| compound | symmetry | theory | remark | magnetic moment per atom [μ_B/atom] |
|---|---|---|---|---|
| YIn2N3 | P-3m1, trigonal | r2SCAN | - | 0.00 |
| Fe3Cu5 | P2/m, monoclinic | r2SCAN | - | 0.00 |
| Sr5MnS6 | C2/m | r2SCAN+rVV10 | - | 0.00 |
| Zn2Ru2O5 | Cmc21 | r2SCAN | the magnetic order is undecided | 0.00 |
| CuZn3Te4 | P-43m, cubic | r2SCAN+rVV10 | - | 0.00 |
| AgRuTaO5 | Pca2_1, orthorhombic | r2SCAN | - | 0.00 |
| NbV5Fe6 | Cmmm, orthorhombic | r2SCAN | - | 0.44 |
| Fe2Ga | Cmmm, orthorhombic | r2SCAN | - | 1.71 |